strontium niobium titanium oxide Sr₃NbTi₂O₉ (P3̄m1, trigonal), neutral O-site vacancy (next to 2 Ti), 30-atom supercell | HSE06 hybrid DFT | DOS near EF (about ±0.4 eV): 0.206 states/eV per atom
niobium tungsten sulfide NbWS₄ (Cm, monoclinic), Ta substituting for Nb (site 1 of 2), 1/6 substitution | MS-PBEl | DOS near EF (about ±0.4 eV): 0.348 states/eV per atom
Ir-Ni compound Ir₂Ni (Fmmm, orthorhombic) | GGA-PBEsol | DOS near EF (about ±0.4 eV): 1.305 states/eV per atom
Zr-Zn-Ga compound Zr₄ZnGa (I422, tetragonal), Sn substituting for Ga, 1/4 substitution | HSE06 hybrid DFT | DOS near EF (about ±0.4 eV): 0.783 states/eV per atom